Computed values

formula	space group	theory	result
Pt4CoPd	Pmmm, #47	PBEsol	unit cell volume 85.75 Å³; number of atoms in the cell 6
Th3P4-type La3Te4	-	optB86b-vdW	conventional cell volume 888.7 Å³; number of atoms in the cell 28